Simulation summary

According to r2SCAN+rVV10, Ni (001)/Co2Si-type Ni2Si (210) (remark: this method failed its lab check) has a work of separation of 4.17 J/m², a work of adhesion (at most twice the metal's surface energy) of 4.17 J/m² and a contact angle of 65 degrees.

According to HSE06 with spin–orbit coupling, p-type conduction in tetragonal Sr3Ti2O5F4 (I4/mmm) has a highest power factor over relaxation time (300 K) of 9.1 ×10¹⁰ W/(m K² s), a highest power factor over relaxation time (600 K) of 20 ×10¹⁰ W/(m K² s) and a highest power factor over relaxation time (900 K) of 29 ×10¹⁰ W/(m K² s).

At the r2SCAN meta-GGA level, In2HfTeO8 (Cmmm) shows a nearest neighbours (Te–O) of 1.92 Å, a nearest neighbours (Hf–O) of 2.01 Å and a nearest neighbours (In–O) of 2.10 Å.

At the r2SCAN+rVV10 with HSE06 band edges level, a film of P-62m CaAgAs (10-10) on R-3m RbLuSe2 (0001) shows a valence offset (film less substrate) of 1.40 eV.